Simulation summary

PBEsol gives delafossite AgInO2 a unit cell volume (hexagonal axes, 12 atoms) of 175.6 Å³.
r2SCAN+rVV10 predicts that ZnGeAs2 (space group Pna21) has a unit cell volume (16 atoms) of 356.3 Å³ and a volume per atom of 22.27 Å³.